DFT results

[DFT (r2SCAN)] columbite-type magnesium metavanadate: magnetic moment per formula unit = 0.00 μB
[DFT (r2SCAN)] Si5O9Te in P2_1, No. 4: net magnetic moment per formula unit = 0.00 μB
[r2SCAN+rVV10] CuInSn2SiN4 in Pm: magnetic moment = 0.00 μB per formula unit
[DFT (r2SCAN)] ScRhPd2H2 in I4/mmm, No. 139: magnetic moment per formula unit = 0.00 μB
[PBEsol+U] PdNiF6 in R-3, No. 148: net moment = 2.0 μB per formula unit
[rev-vdW-DF2] hexafluoroethane in C2/m, No. 12: total spin moment per formula unit = 0.00 μB
[r2SCAN+U] TlBa2FeO5 in Cmc2_1, No. 36: net magnetic moment = 0.00 μB/formula unit
[DFT (r2SCAN)] Co2Ni3Cu in P4/mmm, No. 123: total magnetic moment per formula unit = 5.54 μB
[DFT (r2SCAN)] K3Na2CuF9 in P21/m: total spin moment = 0.18 μB/formula unit
[hybrid DFT (HSE06)] Ta2VCo in Immm, No. 71 (remark: another spin order may be lower): magnetic moment = 3.64 μB per formula unit
[DFT (r2SCAN)] LiTcPt2 in P-6m2, No. 187: total spin moment per formula unit = 0.00 μB
[DFT (r2SCAN)] TlBa2Ca2Cu3O9 (Tl-1223): net moment per formula unit = 0.00 μB
[DFT (r2SCAN)] SrCuH3 in Pm-3m, No. 221: net magnetic moment = 0.00 μB/formula unit
[DFT (r2SCAN)] Hf3Mn2Ir in P-3m1, No. 164: total spin moment = 5.19 μB/formula unit
[r2SCAN+rVV10] yellow indium(I) chloride: total spin moment = 0.00 μB per formula unit
[DFT (r2SCAN)] Tl3MgOF5 in I4mm, No. 107: total spin moment = 0.00 μB/formula unit
[r2SCAN+rVV10] Ag2TiO3 in C2/c: total magnetic moment per formula unit = 0.00 μB
[DFT (r2SCAN)] KSb3O4I2 in P1, No. 1: magnetic moment per formula unit = 0.00 μB
[DFT (r2SCAN)] CdSeO4 in Cmcm: total spin moment = 0.00 μB/formula unit
[r2SCAN+U+rVV10] Fe4B6O13 in I-42m, No. 121: net moment per formula unit = 0.00 μB
[MGGAC] VSe2 in R3m (remark: other calculations of this phase find no net moment): magnetic moment = 1.00 μB per formula unit
[DFT (r2SCAN)] InGaI2 in Pmma, No. 51: net magnetic moment = 0.00 μB per formula unit
[DFT (r2SCAN)] Ca4PbO5 in R-3m: net moment = 0.00 μB/formula unit
[DFT (LDA)] Co3Ni3Sb2 in P4mm, No. 99 (remark: another spin order may be lower): net moment = 0.61 μB per formula unit
[r2SCAN+rVV10] InTa3Se6 in P-62m: net moment per formula unit = 0.00 μB
[HSE03] lanthanum gadolinium oxide in P3m1, No. 156 (remark: other calculations of this phase find no net moment): magnetic moment = 7.0 μB/formula unit
[rev-vdW-DF2] AuSe6Br2 in P-1: net moment per formula unit = 0.00 μB
[HSE06+D3(BJ)] uranium nitride bromide in P4/nmm, No. 129: total spin moment = 2.00 μB/formula unit
[DFT (r2SCAN)] LiNiSn in P21/m: magnetic moment = 0.00 μB per formula unit
[hybrid DFT (HSE06)] PuIr2Si2 in P4/nmm, No. 129 (remark: not the ground state): magnetic moment = 5.05 μB/formula unit
[DFT (r2SCAN)] Co2In2Si3 in P-3m1, No. 164 (remark: the magnetic order is undecided): total spin moment per formula unit = 0.43 μB
[r2SCAN+rVV10] L12 YPt3: total spin moment = 0.00 μB/formula unit